Simulation summary

We ran DFT-r2SCAN on the (210) surface of MgIn2S4 [Fd-3m] and found that its surface energy is 0.58 J/m2.

We ran DFT-r2SCAN on Sc2GeN(10-11) surface [P6_3/mmc, No. 194] and found that its surface energy is 1.50 J/m2.

We ran DFT-r2SCAN on Rh5Ga2As(201) surface [Pbam, No. 55] (outermost layer RhGa, subsurface Rh) and found that its surface energy is 1.66 J/m2.

When Ba2AuP(110) surface [Fm-3m, No. 225] (8.3 Å thick) is calculated with r2SCAN+D3(BJ)-ATM+SOC, the surface energy is 0.67 J/m2.